Computed values

IrPd$_2$Pt$_9$ (No. 123) was studied in DFT (r2SCAN), where its Ir-5d N(E$_F$) per eV per Ir atom equals 2.35, its Pd-4d N(E$_F$) per eV per Pd atom equals 1.41 and its Pt-5d N(E$_F$) per eV per Pt atom equals 1.68.
PuMnGe (No. 194) was studied in DFT (r2SCAN), where its Pu-6d N(E$_F$) per eV per Pu atom equals 0.23, its Pu-5f N(E$_F$) per eV per Pu atom equals 3.17, its Mn-3d N(E$_F$) per eV per Mn atom equals 0.25, its Ge-4s N(E$_F$) per eV per Ge atom equals 0.009 and its Ge-4p N(E$_F$) per eV per Ge atom equals 0.40.
Within DFT (r2SCAN), Y$_3$MgCu$_2$ (No. 123) is found to have an Y-4d N(E$_F$) per eV per Y atom of 0.86 and a Cu-3d N(E$_F$) per eV per Cu atom of 0.10.
Within r2SCAN+rVV10, Y$_2$ZnTe (No. 63) is found to have an Y-4d N(E$_F$) per eV per Y atom of 1.02, a Zn-3d N(E$_F$) per eV per Zn atom of 0.017, a Te-5s N(E$_F$) per eV per Te atom of 0.007 and a Te-5p N(E$_F$) per eV per Te atom of 0.081.
CaAgZn$_2$ (No. 63) was studied in DFT (r2SCAN), where its Ca-3d N(E$_F$) per eV per Ca atom equals 0.69, its Ag-4d N(E$_F$) per eV per Ag atom equals 0.036 and its Zn-3d N(E$_F$) per eV per Zn atom equals 0.007.
Within DFT (r2SCAN), Ba2PdGa3 (Fmmm) is found to have a Ba-5d N(E$_F$) per eV per Ba atom of 0.51, a Pd-4d N(E$_F$) per eV per Pd atom of 0.17, a Ga-4s N(E$_F$) per eV per Ga atom of 0.050 and a Ga-4p N(E$_F$) per eV per Ga atom of 0.62.
ScHfZnGa (No. 216) was studied in DFT (r2SCAN), where its Sc-3d N(E$_F$) per eV per Sc atom equals 0.59, its Hf-5d N(E$_F$) per eV per Hf atom equals 0.80, its Zn-3d N(E$_F$) per eV per Zn atom equals 0.009, its Ga-4s N(E$_F$) per eV per Ga atom equals 0.027 and its Ga-4p N(E$_F$) per eV per Ga atom equals 0.067.
Mg$_3$NiIn (No. 12) was studied in DFT (r2SCAN), where its Ni-3d N(E$_F$) per eV per Ni atom equals 0.34, its In-5s N(E$_F$) per eV per In atom equals 0.047 and its In-5p N(E$_F$) per eV per In atom equals 0.55.